Simulation summary

## trigonal ZrSe2 in P-3m1, temperature: 300, bands: hse06, carriers: electrons, doping: 19
AMSET without the carriers' screening of phonons (r2SCAN's bands fitted to HSE06's, with spin-orbit coupling) results
AMSET thermopower at n = 10¹⁹ cm⁻³ and T = 300 K: -308 μV/K
(S²σ)_max (n-type, T = 300 K, AMSET): 10.9 μW/(cm K²)
maximum n-type power factor along the best axis at 300 K (AMSET): 14.7 μW/(cm K²)
best-to-worst-axis S²σ ratio at 300 K from AMSET, at the electron concentration that maximizes the best-axis S²σ: 4.3
peak dimensionless figure of merit for electron carriers at 300 K with an assumed phonon thermal conductivity κph: 0.25